When Ba2UMg2As4 in C2/m is calculated with r2SCAN+rVV10, the N(EF) with SOC is 0.24 per eV per atom. When Cs2CoSe2 in Ibam is calculated with HSE06, the calculated band gap Eg is 3.19 eV. When CaSbF5 in Cc is calculated with r²SCAN, the calculated minimum direct energy gap is 5.20 eV and the bandgap calculated with spin–orbit coupling (SOC) is 5.14 eV. We ran r2SCAN+U on uranium(III) oxide in P-3m1 and found that its maximum local magnetic moment is 2.20 Bohr magnetons, its magnetization is 0.00 T and its energy gain of the FM state over the most stable alternative spin configuration is -56 meV per magnetic atom. When Cd4Al6MoO16 in I-43m is calculated with r²SCAN (remark: signs depend on the cell's orientation), the Pockels tensor component r41 (electronic part) is -0.29 pm/V. When Gd2HgPtAl8Ge4 in C2/m is calculated with SevenNet-l3i5 (machine-learned potential), the isotropic shear modulus μ (Hill approximation) is 19.27 GPa, the Hill-averaged Young's modulus is 53.59 GPa, the Poisson's ratio (Voigt–Reuss–Hill average) is 0.391, the longitudinal sound velocity vl (polycrystalline) is 4.172 km s⁻¹, the isotropic aggregate VS is 1.766 km s⁻¹ and the ΘD (elastic) is 217.4 K. When MnPtO4 in P2/c is calculated with r2SCAN+U, the crystallographic density Dx is 8.76 g/cm^3 and the energy above the convex hull of competing phases is 28 meV per atom. We ran r²SCAN on BaIr2GaGe in I4mm and found that its ε″ (interband, 0.5 eV) is 7.4, its ε″ (interband, 0.75 eV) is 6.4, its ε″ (interband, 1 eV) is 11, its ε″ (interband, 1.25 eV) is 18, its ε″ (interband, 1.5 eV) is 25 and its ε″ (interband, 2 eV) is 15. When RaCrTeO6 in C2 is calculated with HSE06, the calculated minimum direct energy gap is 2.86 eV and the bandgap calculated with spin–orbit coupling (SOC) is 2.85 eV. When the (001) surface of W2Pt4Ni3 in C2/m (15.1 Å film) is calculated with HSE06, the workfunction is 5.03 eV. When Y6Rh2AuTe3 in C2/m is calculated with r2SCAN+rVV10, the ε″ (interband, 0.5 eV) is 37, the ε″ (interband, 0.75 eV) is 23, the ε″ (interband, 1 eV) is 15, the ε″ (interband, 1.25 eV) is 15, the ε″ (interband, 1.5 eV) is 12 and the ε″ (interband, 2 eV) is 5.2. We ran r²SCAN on Ba2AuAl4Ge3 in P-4m2 and found that its N(EF) with SOC is 0.24 per eV per atom. When La2CoGa in P2_1/m is calculated with r²SCAN (remark: metallic, and in good metals electrons carry most of the heat), the bulk/shear modulus ratio is 4.33, the longitudinal sound velocity is 2.93 km s⁻¹, the shear-wave speed cs is 1.23 km s⁻¹, the average sound speed v_avg is 1.39 km s⁻¹, the Debye temperature is 141 K and the κ_min is 0.35 W/(m K). When Zn2(BO3)(OH) in P2_1 (at a temperature of 300 K) is calculated with r²SCAN, the v_median of heat carriers along the axis of largest κ is 2.7 km s⁻¹. We ran r²SCAN on weberite-type Dy3TaO7 in C222_1 (at a temperature of 300 K) and found that its lattice thermal conductivity along the a axis within a single 100 nm grain is 1.6 W/(m K), its lattice thermal conductivity along the b axis within a single 100 nm grain is 1.9 W/(m K) and its lattice contribution to the thermal conductivity along c within one grain of size 100 nm is 2.4 W/(m K). When barium nickel tungstate in Fm-3m is calculated with r2SCAN+U, the EFG Vzz (Ba) is 0.00 ×10²¹ V/m², the EFG Vzz (Ni) is 0.005 ×10²¹ V/m², the asymmetry parameter of the electric field gradient at Ni is 0.00, the absolute value of eQV_zz/h at the nickel nucleus is 0.021 MHz, the max. NQR freq. (Ni) is 0.011 MHz and the EFG Vzz (W) is -0.087 ×10²¹ V/m². When Ba2Zn2GeSi in P4mm is calculated with r²SCAN, the absorption cross section per particle volume (C_abs/V) for a small sphere immersed in water, 400 to 700 nm is 11 μm²/μm³ and the absorption cross section per particle volume (C_abs/V) for a small sphere immersed in water, 700 to 1350 nm is 3.7 μm²/μm³. We ran r²SCAN on Cs2NaSc3F12 in R-3m and found that its distance to the convex hull is 22 meV per atom, its cohesive energy per atom is 5.27 eV atom⁻¹ and its crystallographic density Dx is 3.34 g/cm^3. We ran r²SCAN on glassy Fe44Co27Ta17Nb12 (at.%) (remark: a learned potential made the glass) and found that its mass density ρm is 10.3 g/cm^3. When Zr6Pd7Al16 in Fm-3m is calculated with r²SCAN, the E_f is -0.67 eV atom⁻¹. When a platinum substitutional on nickel in IrNi in R-3m (1 out of 16) is calculated with r2SCAN+rVV10, the energy of substitution is 0.07 eV. When BaLa2In2S7 in Pbam is calculated with r²SCAN, the elastic shear modulus is 30.7 GPa, the Young's modulus E is 78.0 GPa, the Poisson coefficient is 0.27, the crystallographic density Dx is 4.83 g/cm^3, the bulk modulus is 56.2 GPa and the universal anisotropy index (5G_V/GR + KV/KR − 6) is 0.13. When BaPu2F8 in P-1 is calculated with r2SCAN+U, the E_f is -4.19 eV atom⁻¹. We ran r²SCAN on Y3Mg3Zn8 in Immm and found that its unscreened free-carrier plasma energy ħω_p is 4.06 eV, its lowest of the three principal unscreened plasma energies is 3.36 eV, its lowest plasmon excitation energy is 12.70 eV, its quasi-static Q_LSPR (−ε1/ε2) at 633 nm is 0.71, its solar absorptivity of the opaque material is 34 % and its daylight transmittance of a 10 nm film is 30 %.